DFT results

Formula & Symmetry & Theory & Constant-volume heat capacity (Cv, 50 K) [J/(mol K)] & Constant-volume heat capacity (Cv, 100 K) [J/(mol K)] & Constant-volume heat capacity (Cv, 200 K) [J/(mol K)] & Constant-volume heat capacity (Cv, 298 K) [J/(mol K)] & Constant-volume heat capacity (Cv, 600 K) [J/(mol K)] & Constant-volume heat capacity (Cv, 1000 K) [J/(mol K)] \\
\hline
Cu2MnGaS4 & I-42m, no. 121 & DFT (r2SCAN) & 49.6 & 104.0 & 161.6 & 180.0 & 194.4 & 197.6 \\
Y2CuInS4 & Cmcm, no. 63 & DFT (r2SCAN) & 64.0 & 124.8 & 172.8 & 186.4 & 196.0 & 198.4 \\
MnNiAs & P-62m, no. 189 & DFT (r2SCAN) & 19.8 & 47.4 & 65.7 & 70.5 & 73.8 & 74.4 \\
zinc succinate (ZnH4C4O4) & C2/c, no. 15 & DFT (r2SCAN) & 36 & 72 & 113 & 146 & 218 & 265 \\
Sr2TiIrO6 & C2/m, no. 12 & DFT (r2SCAN) & 37 & 94 & 167 & 201 & 235 & 244 \\
C12H8FeN10 & C2/m & r2SCAN+rVV10 & 71 & 140 & 251 & 338 & 521 & 629 \\
LaAlGe & I41md & DFT (r2SCAN) & 23.4 & 47.4 & 64.5 & 69.6 & 73.5 & 74.4 \\
CuMnCr4Se8 & F-43m, no. 216 & DFT (r2SCAN) & 92 & 216 & 304 & 328 & 343 & 347 \\